* Cs23Ti12O35 in P1: r2SCANh band gap by r2SCANh 2.58 eV, excess of the least direct gap over the band gap by r2SCANh 0.70 eV